First-principles data

crystal  space group  method  remark  n-type Fermi-level limit below the conduction band edge [eV]
WLi4O5  P-1  r2SCAN with HSE06 band edges  only lower bounds  -0.08